Calculated properties

Compound & Space group & Case & Method & Theoretical band gap [eV] \\
\hline
Ta$_2$PdSe$_5$ & Cmcm & - & r²SCAN+rVV10 & 0.0 \\
SnS$_2$ & - & free-standing 2D crystal & HSE06@PBE & 2.4 \\